At the phonons at Γ and the response to a field (r2SCAN) level, Cu2AuTaTe4 (space group P-42m) (temperature: 600, bands: hse06, carriers: electrons, doping: 19) shows a total (electronic + ionic) dielectric constant passed to AMSET of 9.2 and an effective PO phonon energy ħω_PO of 13 meV.
According to phonons at Γ and the response to a field (r2SCAN+rVV10), stannite Cu2CdSiTe4 (space group I-42m) has a total (electronic + ionic) dielectric constant passed to AMSET of 12.5 and an effective PO phonon energy ħω_PO of 19 meV.
At the phonons at Γ and the response to a field (r2SCAN+rVV10) level, BiSr₂I (space group No. 227) (temperature: 900, bands: hse06, carriers: electrons, doping: 19) shows a total (electronic + ionic) dielectric constant passed to AMSET of 11.7 and an effective PO phonon energy ħω_PO of 15 meV.
At the phonons at Γ and the response to a field (r2SCAN+rVV10) level, CsIn5Te8 (space group P2) (temperature: 600, bands: hse06, carriers: holes, doping: 19) shows a total (electronic + ionic) dielectric constant passed to AMSET of 10.5 and an effective PO phonon energy ħω_PO of 12 meV.
According to phonons at Γ and the response to a field (r2SCAN+rVV10), hexagonal antiperovskite Ba3SbN (space group P63/mmc) (temperature: 600, bands: hse06, carriers: holes, doping: 19) has a total (electronic + ionic) dielectric constant passed to AMSET of 32.5 and an effective PO phonon energy ħω_PO of 24 meV.
According to phonons at Γ and the response to a field (r2SCAN+rVV10), Ba₄As₂Se (space group No. 122) (temperature: 600, bands: hse06, carriers: holes, doping: 19) has a total (electronic + ionic) dielectric constant passed to AMSET of 20.5 and an effective PO phonon energy ħω_PO of 19 meV.
According to phonons at Γ and the response to a field (r2SCAN), InZn₃AgS₅ (space group No. 1) has a total (electronic + ionic) dielectric constant passed to AMSET of 8.9 and an effective PO phonon energy ħω_PO of 38 meV.